| Compound | Space group | Case | Method | Remark | Result |
|---|---|---|---|---|---|
| trigonal AlVWO6 | P-31c | - | r²SCAN+U shifted to the HSE06 gap | - | refractive index at 589 nm (across c) 2.37; refractive index at 589 nm (along c) 2.31 |
| ScMgAg2 | P4/mmm | - | DFT-r2SCAN | - | wavelength (dip in reflectance) 460 nm; reflectance (dip in reflectance) 48 % |
| Ia-3 La2O3(110) on Fm-3m HgF2(110) | - | - | r²SCAN+rVV10 | - | work of separation 2.09 J/m²; shortest distance across 2.02 Å; interface dipole -1.57 eV |
| cubic yttrium oxide | Ia-3 | F_O-Al_Y pair | DFT-HSE06 | - | binding energy (positive if they attract) (Fermi level at the host's own trapped hole's level) -0.20 eV; binding energy (positive if they attract) (Fermi level at mid-gap) 0.52 eV; binding energy (positive if they attract) (Fermi level at the conduction band's bottom) 0.32 eV; binding energy (positive if they attract) (between neutral defects) 0.61 eV |
| monoclinic La8P4S3 | C2/m | - | r²SCAN+rVV10 | - | energy of formation -1.98 eV per atom |
| tetragonal VFe5Si4 | P4/mmm | - | DFT-r2SCAN | - | mean Bader basin volume (V) 9.5 Å³; mean Bader basin volume (Fe) 11.2 Å³; mean Bader basin volume (Si) 9.8 Å³ |
| tetragonal Y2In9Sn | P4/mmm | - | DFT-r2SCAN | - | interband ε2 (3 eV) 12; interband ε2 (5 eV) 3.7 |
| orthorhombic Ca2InAl | Amm2 | - | DFT-r2SCAN | - | reflectance (450 nm) 56 %; reflectance (550 nm) 57 %; reflectance (633 nm) 62 %; reflectance (650 nm) 63 % |
| cubic Sr2AuP | Fm-3m | - | r²SCAN0 | - | calculated band gap 1.66 eV |
| orthorhombic Ti2ZnGa3 | Cmmm | - | DFT-r2SCAN | - | shear modulus 79.2 GPa; Young's modulus 195 GPa; Poisson ratio 0.23; density 6.76 g/cm³; hydrostatic bulk modulus 119 GPa; universal anisotropy index 0.16 |
| monoclinic Ga4NP2As | Cm | - | DFT (LDA) | doubtful: it includes the strain energy of another functional's geometry | energy of formation -0.31 eV per atom |
| LaAgAu2Al2 | P-3m1 | - | DFT-r2SCAN | - | states at the Fermi level 0.46 per eV per atom |